DFT results

Within r²SCAN, of the electrons alone, at long wavelengths, TiMoRu2As2 in R3m is found to have an optical index n of 4.986 and a double refraction of 0.225. Within r²SCAN+rVV10, LaScN2 in R-3m, no. 166 is found to have a density ρ of 5.99 g/cc, an energy above the convex hull of competing phases of 188 meV atom⁻¹ and a cohesive energy (E$_{coh}$) of 6.24 eV atom⁻¹. Li$_4$Cr$_2$TcO$_7$ in P$\bar{1}$ was studied in r²SCAN+rVV10, where its net magnetization equals 0.00 μB per atom. In$_2$HfS$_5$ in P$\bar{3}$m1 was studied in HSE, where its computed direct band gap equals 1.52 eV.